Computed values

According to r2SCAN+SOC, cubic Yb-Ni-Cd compound YbNi4Cd (space group F-43m, No. 216) has a volume of the unit cell (24 atoms) of 332.0 Å³. According to DFT-PBEsol, rhombohedral HfTeH2 (space group R3m, No. 160) has a cell volume V (hexagonal axes, Z = 3) of 159.7 Å³ and a volume per atom of 13.31 Å³. According to r2SCAN+D3(BJ)-ATM+SOC, NaZnSH (space group R-3m) has a volume of the unit cell (hexagonal axes) of 388.6 Å³ and a number of atoms in the cell of 24. According to DFT (r2SCAN), Ti2S (space group Pnnm) has a volume of the conventional unit cell (36 atoms) of 525.6 Å³. According to PET-OMat-S (machine-learned potential), tetragonal Co-Al compound Co5Al (space group P4/mmm, No. 123) has a volume of the conventional unit cell (6 atoms) of 67.29 Å³ and a volume per atom of 11.22 Å³. At the DFT-PBEsol level, monoclinic NaLiCd2I6 (sodium lithium cadmium iodide) (space group Cm, No. 8) shows a unit-cell volume (20 atoms) of 734.4 Å³. According to BEEF-vdW, tetragonal Fe-Co-Sn compound FeCo2Sn4 (space group I4/mmm, No. 139) has a unit cell volume of 252.8 Å³ and a number of atoms in the cell of 14. At the r2SCAN+rVV10 level, monoclinic RbFeCrTe3 (rubidium iron chromium telluride) (space group P21/m, No. 11) shows a cell volume V (12 atoms) of 358.4 Å³ and a volume per atom of 29.87 Å³.